Simulation summary

[r2SCAN] Ta1 Ti1 (Pmmn): unit cell volume = 71.22 Å³, number of atoms in the cell = 4
[rev-vdW-DF2] C5 Ge3 (Cm): unit cell volume (Z = 2) = 203.9 Å³
[rev-vdW-DF2] ordered NbW0.5Mo0.5Se4 (Pmm2): unit cell volume (12 atoms) = 254.0 Å³, volume per atom = 21.17 Å³
[r²SCAN+rVV10] SnP2Se6 (R3): unit cell volume (hexagonal axes, 27 atoms) = 703.1 Å³